PbTeO3 [P41] by DFT-r2SCAN => elastic stiffness constant C$_{16}$ -7.1 GPa
V$_2$AgNaO$_4$F$_4$ [P2/c, monoclinic] by DFT-r2SCAN => n-type DOS effective mass 18 mₑ, N$_c$ at 300 K 1.9e+21 per cm³, energy separation between the two lowest conduction bands 0.00 eV, hole mass 23 mₑ, valence band DOS mass 27 mₑ, VB effective density of states at 300 K 3.6e+21 per cm³